DFT results

At the MACE-MPA-0 (machine-learned potential) level, AlPt2Sc3 (Immm) shows a volume of the conventional unit cell of 230.3 Å³ and a number of atoms in the cell of 12. At the GGA-PBEsol level, Au3FeZr2 (R-3m) (remark: doubtful) shows a volume of the unit cell (hexagonal axes, 18 atoms) of 310.4 Å³. At the SevenNet-l3i5 (machine-learned potential) level, Al2Au2GeO6 (C2/m) shows a unit cell volume of 274.0 Å³ and a number of atoms in the cell of 22. According to LDA, MgPbSe2 (P-6m2) has a conventional cell volume of 254.9 Å³ and a number of atoms in the cell of 8. According to SOGGA, Rb2Li4Ac2BiSb3 (Cm) has a volume of the unit cell (24 atoms) of 747.2 Å³. According to r²SCAN, beta-iron tetraphosphide has a unit-cell volume (40 atoms) of 579.2 Å³. According to r²SCAN, Co2LiAsP (P4/mmm) has a conventional cell volume of 133.8 Å³ and a number of formula units Z of 2. According to GGA-PBE, Sr3Al2Ge2 (Immm) has a unit cell volume of 400.5 Å³ and a number of formula units Z of 2. At the r²SCAN level, BST50 (P4mm) shows a unit cell volume of 125.2 Å³, a number of atoms in the cell of 10 and a volume per atom of 12.52 Å³. At the PET-OMat-S (machine-learned potential) level, GeSi6C (R3m) shows a unit cell volume (hexagonal axes, Z = 3) of 440.7 Å³ and a volume per atom of 18.36 Å³. According to r²SCAN, ScYSr2S4 (P2/m) has a unit cell volume (8 atoms) of 182.7 Å³. At the r²SCAN level, UBi6O12 (R-3) shows a unit-cell volume (hexagonal axes) of 936.5 Å³ and a number of atoms in the cell of 57.